Computed values

Q: What does r²SCAN give for the (001) surface of FePt2Zn (P4/mmm) (ending in half a plane of Zn over Pt)?
A: The isotropic part of the surface stress tensor (positive for tension) is 1.3 N/m.

Q: What does r²SCAN give for the (100) surface of YPtGe (Pnma) (ending in half a plane of Y over Ge, Pt, Pt, Ge and 2 Y)?
A: The isotropic part of the surface stress tensor (positive for tension) is 0.9 N/m.